{"compound": "TaNi2Ru", "space_group": "I4/mmm", "method": "r²SCAN", "atomic volume [Å3/atom]": 13.0}